Simulation summary

PBEsol gives K4CdP2 (R-3m) a min. optical phonon freq. at Γ (imag. as negative) of 52.43 cm-1, an orientation-averaged phonon thermal conductivity at 300 K of 1.201 W/m-K, a 300 K lattice thermal conductivity (LTC) transverse to the c axis of 1.229 W/m-K, a lattice thermal conductivity parallel to c (300 K) of 1.144 W/m-K and a lattice thermal conductivity (κ_xx + κ_yy + κ_zz)/3 at 300 K with one isotope per element of 1.205 W/m-K.

r²SCAN+rVV10 with HSE06 band edges predicts that the MoSe2(0001) (P63/mmc)/MgB9N(0001) (R-3m) heterointerface has a valence band offset of MoSe2 with respect to MgB9N of 0.36 eV and a conduction band offset of MoSe2 with respect to MgB9N of -0.59 eV.

r²SCAN+rVV10 predicts that a NbSb2(20-1) (C2/m)/YNi2(100) (Fd-3m) stack has a work of separation W_sep of 2.50 J/m², a shortest interatomic distance across the interface of 2.41 angstrom and a ΔΦ (NbSb2 relative to YNi2) of 0.94 eV.

HSE06 gives PbCuScS3 (Cmcm) a calculated minimum direct energy gap of 2.36 eV, a calculated E_gap with SO coupling of 1.74 eV and a calculated minimum direct band gap with spin-orbit coupling of 2.26 eV.